According to r²SCAN with HSE06 band edges, O on P's site in BaSi7P10 [P1] (site 1a at 0.54 0.17 0.91, in the growth that favours it most) has a formation energy at the VBM for charge state +1 of -0.15 eV, a formation energy at the VBM for charge state 0 of 1.20 eV and a formation energy at the VBM for charge state -1 of 3.33 eV. At the isotropic Eliashberg theory in r²SCAN level, Ca4Cu [No. 12] shows an isotropic Migdal–Eliashberg critical temperature of 0.0 K. According to r²SCAN+rVV10, CoNbTe2 [No. 156] has a magnetic moment per atom of 0.00 μB/atom. According to r²SCAN, BaPtGaAl2 [No. 107] has a ρλ along the worst axis of 20.8 ×10⁻¹⁶ Ω m².